Calculations on Ti4Co in Ibam, #72 with r²SCAN yield a unit cell volume (20 atoms) of 317.2 Å³.

With rVV10, we obtain for NbSnS4 in P2/m a cell volume V of 134.9 Å³ and a number of atoms in the cell of 6.

Calculations on SnNbO3 in P-1, #2 with r²SCAN+rVV10 yield a unit cell volume of 1191 Å³ and a number of atoms in the cell of 80.

Calculations on CdAlBiS in R3m, #160 with PET-OMAD-S (machine-learned potential) yield a unit-cell volume (hexagonal axes, Z = 3) of 336.9 Å³.